DFT results

Calculations on CuNiCrO4 [Imma] with r2SCAN+U yield a convex hull distance ΔE_hull of 46 meV per atom, a Fermi-level density of states of 0.30 per eV per atom, a γ_bare of 4.90 mJ/(mol K²) and a crystal density of 5.66 g/cm^3. Calculations on Er4Rh7Ge6 [Im-3m] with r2SCAN yield a convex hull distance ΔE_hull of 0.0 meV per atom, a Fermi-level density of states of 0.48 per eV per atom, a γ_bare of 19.4 mJ/(mol K²) and a crystal density of 10.61 g/cm^3. With r2SCAN, we obtain for TaNb2Si6 [C222] a convex hull distance ΔE_hull of 0.0 meV per atom, an E_coh of 5.94 eV atom⁻¹, a Fermi-level density of states of 0.33 per eV per atom, a γ_bare of 6.93 mJ/(mol K²), a crystal density of 6.81 g/cm^3 and a heat of formation with spin-orbit effects included of -0.510 eV atom⁻¹. Calculations on Ni3In2Te2 [R-3m] with r2SCAN yield a convex hull distance ΔE_hull of 136 meV per atom, an E_coh of 3.47 eV atom⁻¹, a Fermi-level density of states of 0.49 per eV per atom, a γ_bare of 8.12 mJ/(mol K²), a crystal density of 8.16 g/cm^3 and a heat of formation with spin-orbit effects included of -0.134 eV atom⁻¹. Calculations on Ti3WMo2B4 [Amm2] with r2SCAN yield a convex hull distance ΔE_hull of 37 meV per atom, an E_coh of 6.50 eV atom⁻¹, a Fermi-level density of states of 0.34 per eV per atom, a γ_bare of 8.0 mJ/(mol K²), a crystal density of 8.27 g/cm^3 and a heat of formation with spin-orbit effects included of -0.685 eV atom⁻¹. With r2SCAN, we obtain for Sr3Ag2In7 [R-3m] a convex hull distance ΔE_hull of 58 meV per atom, an E_coh of 2.75 eV atom⁻¹, a Fermi-level density of states of 0.39 per eV per atom, a γ_bare of 11.0 mJ/(mol K²) and a crystal density of 6.63 g/cm^3. With r2SCAN, we obtain for Mo2CrRh9 [P4/mmm] a convex hull distance ΔE_hull of 23 meV per atom, an E_coh of 5.51 eV atom⁻¹, a Fermi-level density of states of 0.74 per eV per atom, a γ_bare of 20.9 mJ/(mol K²) and a crystal density of 11.62 g/cm^3. With r2SCAN, we obtain for La2PtCuGe4 [Amm2] a convex hull distance ΔE_hull of 2 meV per atom, an E_coh of 4.96 eV atom⁻¹, a Fermi-level density of states of 0.31 per eV per atom, a γ_bare of 5.92 mJ/(mol K²), a crystal density of 8.30 g/cm^3 and a heat of formation with spin-orbit effects included of -0.839 eV atom⁻¹. Calculations on VNi4Ru [Cmcm] with r2SCAN yield a convex hull distance ΔE_hull of 63 meV per atom, an E_coh of 5.02 eV atom⁻¹, a Fermi-level density of states of 0.57 per eV per atom, a γ_bare of 8.10 mJ/(mol K²) and a crystal density of 9.49 g/cm^3. With r2SCAN+rVV10, we obtain for Cs3Cd2PuCl9 [P-3m1] a convex hull distance ΔE_hull of 59 meV per atom, an E_coh of 3.39 eV atom⁻¹, a Fermi-level density of states of 0.27 per eV per atom, a γ_bare of 9.4 mJ/(mol K²), a crystal density of 4.26 g/cm^3 and a heat of formation with spin-orbit effects included of -2.012 eV atom⁻¹. With r2SCAN, we obtain for W3Mo5 [Amm2] a convex hull distance ΔE_hull of 5 meV per atom, an E_coh of 6.51 eV atom⁻¹, a Fermi-level density of states of 0.44 per eV per atom, a γ_bare of 8.32 mJ/(mol K²), a crystal density of 13.6 g/cm^3 and a heat of formation with spin-orbit effects included of 0.006 eV atom⁻¹. Calculations on Ni5In [Cmmm] with r2SCAN yield a convex hull distance ΔE_hull of 72 meV per atom, an E_coh of 4.28 eV atom⁻¹, a Fermi-level density of states of 0.91 per eV per atom, a γ_bare of 12.90 mJ/(mol K²) and a crystal density of 9.46 g/cm^3.